hybrid DFT (HSE06) run on Ba2TiVS6 (P-3m1) finished: calculated band gap = 1.03 eV
rev-vdW-DF2 run on Hf3SSeTe4 (P3m1), biaxial ε_∥ = +0.8%, (0001) plane finished: calculated band gap = 0.00 eV